DFT results

tetragonal Nb₂Sn (I4/mmm)
functional: r2SCAN
calculated density: 8.81 g/cc
ΔE vs. competing phases: 16 meV per atom
cohesive energy E_c: 5.57 eV/atom
Fermi-level density of states: 0.42 per eV per atom

melt-quenched amorphous 38.9La₂O₃·52.8HfO₂·8.3TiO₂
functional: r²SCAN+rVV10
remark: a learned potential made the glass
mass density (ρ): 7.205 g/cc
Young's modulus of elasticity: 94.159 GPa
mean cation coordination number: 6.463
average bond length: 2.318 Å
ΔE_form: -3.732 eV/atom